| formula | space group | system | functional | result |
|---|---|---|---|---|
| delta-Pd2Al3 | - | - | r2SCAN | wavenumber of the lowest-lying optical phonon at the Brillouin zone centre (negative if imaginary) 148.5 1/cm |
| monoclinic Nb2S5 | No. 15 | - | r2SCAN | wavenumber of the lowest-lying optical phonon at the Brillouin zone centre (negative if imaginary) 79.19 1/cm |
| orthorhombic Sr2CdO3 | No. 71 | on the lattice of Ca2CdO3 | PBEsol | wavenumber of the lowest-lying optical phonon at the Brillouin zone centre (negative if imaginary) 120.4 1/cm; average electronic part of the relative permittivity 4.517; long-wavelength refractive index n_∞ averaged over polarisation directions 2.125 |
| MgLaSn | P63/mmc | - | PBEsol | wavenumber of the lowest-lying optical phonon at the Brillouin zone centre (negative if imaginary) 56.55 1/cm |